Calculated properties

tetragonal RbNaAl₂Te₄ (P4/nbm) by r²SCAN+rVV10 => computed band gap 1.83 eV
hexagonal MgNb₂B₆ (P6/mmm) by HSE06 => volume 9.1 Å³/atom
triclinic Y₆NiBr₁₀ (P1̄) by HSE06 + spin-orbit coupling => undoped Seebeck coefficient (best conducting, 600 K) -237 μV/K, undoped Seebeck coefficient (best conducting, 900 K) -348 μV/K, undoped Seebeck coefficient (second, 600 K) -442 μV/K, undoped Seebeck coefficient (second, 900 K) -284 μV/K, undoped Seebeck coefficient (third, 600 K) -412 μV/K, undoped Seebeck coefficient (third, 900 K) -330 μV/K
HfGe₂–InGaAs₂(110) interface by r²SCAN with HSE06 band edges (remark: this method failed a lab check: a barrier's change between two contacts on one III–V crystal; this method failed a lab check: a barrier's change between two nitrides or other such compounds on Si or Ge) => electron barrier -0.186 eV, hole barrier 0.705 eV
C13H10CdFNO5 (P-1), (-111) surface, ending in O (out of C2O2) over CHO (out of C2H5O2F), CH4OF (out of C2H5O2F), C2O (out of C2O2) and 2 C by r²SCAN+rVV10 => filled surface states above valence top 0.81 eV, tensile surface stress averaged over directions 0.0 N/m
Cs2TcCl2F4 (C2/m) by r²SCAN+rVV10 => net moment 0.00 μB/atom
trigonal Zr₃S₃Se₂Te (P3m1), under biaxial strain of -1.6% in the (0001) plane by HSE06+D3(BJ) => computed band gap 0.00 eV
orthorhombic TlAlCl₄ (thallium tetrachloroaluminate) (Pnma) by r²SCAN shifted to the HSE06 gap + spin-orbit coupling => refractive index at 589 nm (along a) 1.84, refractive index at 589 nm (along b) 1.80, refractive index at 589 nm (along c) 1.80
monoclinic NaBS₄O₁₄ (P2₁/c) by r²SCAN shifted to the HSE06 gap => refractive index at 589 nm (along b) 1.52, refractive index at 589 nm (at 15° from a) 1.53, refractive index at 589 nm (at 35° from c) 1.54
amorphous In–Sn–Mg–O (23.9 at.% In, 12.1 at.% Sn, 1.9 at.% Mg and 62 at.% O) by r²SCAN+rVV10 (remark: a learned potential made the glass) => density 6.624 g/cm³, Young's modulus 113.117 GPa, mean coordination of the cations 5.655, mean bond length 2.124 Å, formation energy -1.825 eV/atom
triclinic FeCr₂V₃(PO₄)₆ (P1) by r²SCAN+U => effective density of valence states at 300 K 7.2e+20 per cm³, distance to the next valence band of its spin 0.05 eV, distance to the valence top of the other spin 0.09 eV
ZrRu2 on CdSe(0001) by r²SCAN with HSE06 band edges (remark: this method failed its lab check) => electron barrier -0.47 eV, hole barrier 1.88 eV